Crystal, Space group, Method, Result
ZrTi₂N₃, No. 71, PET-OMat-S (machine-learned potential), volume of the unit cell 126.6 Å³; number of atoms in the cell 12
SrZr₂NbN₅, No. 194, r²SCAN, volume of the unit cell (18 atoms) 243.7 Å³; volume per atom 13.54 Å³
CsRbLi₂Br₃Cl, No. 38, r²SCAN, volume of the unit cell 511.7 Å³; number of atoms in the cell 16; volume per atom 31.98 Å³
L12 TaRh₃, -, PBEsol, volume of the unit cell (Z = 1) 56.88 Å³; volume per atom 14.22 Å³
Ga₆AlN₂As₅, No. 8, PBE, volume of the unit cell 549.4 Å³; number of atoms in the cell 28
PbSc₂Br₄Cl₄, No. 3, rev-vdW-DF2, volume of the unit cell (Z = 1) 329.6 Å³
MgCdCo4O8, F-43m, CHGNet 0.3.0 (machine-learned potential), volume of the unit cell 585.5 Å³; number of formula units Z 4
YPb₃, No. 221, PBE, volume of the unit cell 118.6 Å³; number of atoms in the cell 4
NaGeBr₃, No. 36, r²SCAN+rVV10, volume of the unit cell 552.8 Å³; number of formula units Z 4
Al₂S₃, No. 148, MACE-MPA-0 (machine-learned potential), volume of the unit cell (hexagonal axes) 542.3 Å³; number of formula units Z 6; volume per atom 18.08 Å³
hexagonal CdTe, No. 186, PBE, volume of the unit cell (Z = 2) 143.6 Å³
ZnMn2(BO3)2, P21212, r²SCAN+U, volume of the unit cell 222.6 Å³; number of atoms in the cell 22; volume per atom 10.12 Å³
PtSe, No. 131, r²SCANh, volume of the unit cell (Z = 2) 86.00 Å³; volume per atom 21.50 Å³
LaMnAl₆, No. 123, r²SCAN, volume of the unit cell 156.7 Å³; number of atoms in the cell 8
Nb₆CoRh, No. 200, MS0, volume of the unit cell 131.5 Å³; number of formula units Z 1; volume per atom 16.43 Å³
CaAuLi, No. 44, r²SCAN, volume of the unit cell 262.7 Å³; number of formula units Z 4